Ga2Y3N5 in C2/m by HSE06 hybrid DFT → unit-cell volume 260.4 Å³, number of formula units Z 2
Hf2Nb5 in R-3m by DFT-LDA → volume of the conventional unit cell (hexagonal axes, Z = 3) 376.4 Å³